Crystal & Symmetry & System & Theory & μ$_{loc}$ (topmost U atoms) [Bohr magnetons] \\
\hline
U2W3Si4 & P21/c & (010) surface, ending in UW over Si & r2SCAN meta-GGA & 2.49 \\